Computed values

Fe3 Sn1 Te2 (space group P6_3/mmc, no. 194)
functional: r²SCAN+rVV10
remark: another spin order may be lower
total magnetic moment: 7.38 μB/formula unit

Cu3 Ni3 Pd4 Rh2 (space group I4/mmm, no. 139)
functional: BEEF-vdW
remark: another spin order may be lower
total magnetic moment: 4.31 μB/formula unit